CaSiN2 (space group Pbca), Al on Si's site, site 8c at 0.18 0.23 0.44 by HSE06 (remark: further charges may be stable) → (-/0) acceptor level above the valence band 0.44 eV, (-/0) acceptor level below the conduction band 4.30 eV
alpha-Al₂O₃, Cl_O–C_Al by HSE06 (remark: C_Al–Cl_O can rearrange into a lower defect) → (+/2+) double donor level above the valence band 4.09 eV, (+/2+) double donor level below the conduction band 4.01 eV, (0/+) donor level above the valence band 4.70 eV, (0/+) donor level below the conduction band 3.40 eV
CsNaTiO₃ (space group #63), Al_Ti defect by HSE06 → (0/+) donor level above the valence band 1.06 eV, (0/+) donor level below the conduction band 4.10 eV, (-/0) acceptor level above the valence band 1.63 eV, (-/0) acceptor level below the conduction band 3.53 eV
zinc-blende ZnS (space group #216), Sb_S defect by DD-RSH-CAM → (+/2+) double donor level above the valence band 0.56 eV, (+/2+) double donor level below the conduction band 3.52 eV, (0/+) donor level above the valence band 1.22 eV, (0/+) donor level below the conduction band 2.87 eV
BaSr₂AlO₄F (space group #140), V_O defect by DD-RSH-CAM (remark: further charges may be stable) → (2-/-) double acceptor level above the valence band 7.56 eV, (2-/-) double acceptor level below the conduction band 0.31 eV
ZnAlSbTe (space group #160), V_Te defect by DD-RSH-CAM (remark: further charges may be stable) → (0/2+) transition level above the valence band 0.78 eV, (0/2+) transition level below the conduction band 1.50 eV, (2-/0) transition level above the valence band 1.64 eV, (2-/0) transition level below the conduction band 0.64 eV
monoclinic HfO₂, Ti_Hf defect by HSE06 → (0/+) donor level above the valence band 0.31 eV, (0/+) donor level below the conduction band 5.38 eV, (-/0) acceptor level above the valence band 3.74 eV, (-/0) acceptor level below the conduction band 1.95 eV, (2-/-) double acceptor level above the valence band 5.31 eV, (2-/-) double acceptor level below the conduction band 0.38 eV
Cu6As4S9 (space group P1), Cu vacancy, site 1a at 0 0 0 by r²SCAN with HSE06 band edges → (-/0) acceptor level above the valence band 0.04 eV, (-/0) acceptor level below the conduction band 1.07 eV
CuAlCl₄ (space group #112), V_Cu defect by r²SCAN with HSE06 band edges (remark: further charges may be stable) → (-/0) acceptor level above the valence band 1.28 eV, (-/0) acceptor level below the conduction band 3.21 eV
Ca3WO6 (space group R-3), C on O's site, site 18f at 0.03 0.19 0.4 by r²SCAN with HSE06 band edges (remark: further charges may be stable) → (2-/-) double acceptor level above the valence band 3.44 eV, (2-/-) double acceptor level below the conduction band 1.44 eV
ferroelectric LiTaO₃, Nᵢ defect by DD-RSH-CAM → (4+/5+) transition level above the valence band 1.94 eV, (4+/5+) transition level below the conduction band 4.74 eV, (3+/4+) transition level above the valence band 2.71 eV, (3+/4+) transition level below the conduction band 3.97 eV, (2+/3+) triple donor level above the valence band 2.99 eV, (2+/3+) triple donor level below the conduction band 3.69 eV